TiRhAl2 [P-6m2]
functional: PET-MAD-S 1.6 (machine-learned potential)
remark: without LO-TO splitting
highest Γ-point phonon frequency: 350 cm^-1

cubic diamond (C), (001)-plane biaxial strain: -1.6%
functional: GW (G0W0@PBE)
calculated energy band gap: 5.3 eV
expt.: unstrained C (diamond, Fd-3m): band gap = 5.4 eV (0 K)